Computed values

RuIrO4 [Cmmm, orthorhombic] | r2SCAN meta-GGA | F_vib including zero-point energy at 50 K 81 meV atom⁻¹ | F_vib including zero-point energy at 100 K 80 meV atom⁻¹ | F_vib including zero-point energy at 200 K 74 meV atom⁻¹ | F_vib including zero-point energy at 298 K 62 meV atom⁻¹ | F_vib including zero-point energy at 600 K -7 meV atom⁻¹ | F_vib including zero-point energy at 1000 K -153 meV atom⁻¹
Cr3Ga [Pm-3n] | r2SCAN meta-GGA | F_vib including zero-point energy at 50 K 34 meV atom⁻¹ | F_vib including zero-point energy at 100 K 32 meV atom⁻¹ | F_vib including zero-point energy at 200 K 16 meV atom⁻¹ | F_vib including zero-point energy at 298 K -10 meV atom⁻¹ | F_vib including zero-point energy at 600 K -132 meV atom⁻¹ | F_vib including zero-point energy at 1000 K -354 meV atom⁻¹